1. orthorhombic Co$_6$Cu$_2$Sr$_7$BaO$_{24}$ (Amm2): r2SCAN+U unit cell volume 910.4 Å³, number of formula units Z 2
2. tetragonal Ag$_2$CaSi$_2$ (I4/mmm): rSCAN unit cell volume 190.3 Å³, number of atoms in the cell 10
3. ZnO2 (Pa-3): r²SCAN unit cell volume (Z = 4) 115.7 Å³, volume per atom 9.640 Å³
4. hexagonal PmSe (P6$_3$/mmc): r2SCAN+rVV10 unit cell volume (4 atoms) 104.8 Å³